Computed values

GGA-PBEsol predicts that Fe2 Ni1 Pt1 (Pmm2) (remark: another spin order may be lower) has a net moment per formula unit of 6.22 μB.

r²SCAN predicts that Ni2Pt6B (Fm-3m) has a magnetic moment of 0.00 μB/formula unit.

r²SCAN predicts that Co1 Nd1 Si2 (Cmcm) (remark: 4f moments left out) has a magnetic moment of 0.00 μB per formula unit.

GGA-PBEsol predicts that C1 N2 Ti3 Zr3 (P31m) (remark: another spin order may be lower) has a magnetic moment of 0.57 μB/formula unit.

GGA-PBEsol predicts that MoNiSi (F-43m) (remark: another spin order may be lower) has a total magnetization per formula unit of 1.33 Bohr magnetons.

HSEsol gives Be2 Ca1 N2 (P21/c) a net moment of 0.00 μB/formula unit.

HSE06 predicts that Cr1 Pt5 (P-62m) (remark: not the ground state) has a net magnetic moment of 2.72 μB/formula unit.

r²SCAN+D4 predicts that C1 Er2 I2 (P-3m1) (remark: 4f moments left out) has a magnetic moment of 0.00 μB per formula unit.